| compound | symmetry | theory | result |
|---|---|---|---|
| GaAlAs2 | P3m1 | r2SCAN meta-GGA | unit cell volume 91.29 Å³; number of formula units Z 1 |
| Nb3PtO8 | Cm | SevenNet-0 (machine-learned potential) | cell volume V 337.9 Å³; number of formula units Z 2 |
| Al$_3$CuNb$_2$ | P6$_3$/mmc | PET-OMat-S (machine-learned potential) | cell volume V (12 atoms) 183.7 Å³; volume per atom 15.31 Å³ |
| Ga$_{10}$CrLa$_2$ | I4/mmm | DFT (PBE) | volume of the unit cell 523.9 Å³; number of formula units Z 2 |
| ZnCaOS | P6$_3$mc | vdW-DF3-opt2 | cell volume (Z = 2) 137.3 Å³ |
| AgPuCl6 | R-3 | r2SCAN+U | unit-cell volume (hexagonal axes) 659.3 Å³; number of formula units Z 3 |
| Fe$_6$Si$_2$B | P-62m | r2SCAN meta-GGA | unit cell volume 96.21 Å³; number of formula units Z 1 |
| MgGeP2 | Pna21 | PET-OMat-S (machine-learned potential) | unit cell volume 362.3 Å³; number of atoms in the cell 16 |